Calculated properties

Within DFT-r2SCAN, rhombohedral Cd4ZnTe2Se3 in R3m is found to have a cell volume V (hexagonal axes) of 898.8 Å³ and a number of formula units Z of 3.
Within DFT-r2SCAN, monoclinic RbAgO2 in C2/c is found to have a unit cell volume (16 atoms) of 350.5 Å³.
trigonal BiSiBO5 in P31 was studied in DFT-r2SCAN, where its cell volume V (Z = 3) equals 267.1 Å³.
Within DFT-PBEsol, Ga2Al4P2Sb3As in P1 is found to have a cell volume V (Z = 1) of 296.7 Å³.
Within DFT-r2SCAN, cubic LiLaTl2 in Fm-3m is found to have a unit cell volume (Z = 4) of 431.0 Å³.
Within r2SCAN+D4, monoclinic Lu4S5O3 in Cm is found to have a unit cell volume of 447.4 Å³ and a number of formula units Z of 2.
Rh4IrPt4 in I4/mmm was studied in DFT-r2SCAN, where its conventional cell volume (18 atoms) equals 260.3 Å³.
Within r2SCAN+U+rVV10, orthorhombic Cs2VCl3F in Immm is found to have a cell volume of 382.1 Å³ and a number of atoms in the cell of 14.